{"compound": "Ca2Ir2Si2B", "space_group": "C2/m, monoclinic", "method": "r2SCAN, at 300 K with vibrations", "r2SCAN volume at room temperature including vibrational effects [Å^3/atom]": 17.88}
{"compound": "ordered In0.5Al0.5BO3", "space_group": "R-3, rhombohedral", "method": "r2SCAN, at 300 K with vibrations", "r2SCAN volume at room temperature including vibrational effects [Å^3/atom]": 9.22}
{"compound": "GaTiOF5", "space_group": "P1, triclinic", "method": "r2SCAN, at 300 K with vibrations", "r2SCAN volume at room temperature including vibrational effects [Å^3/atom]": 12.90}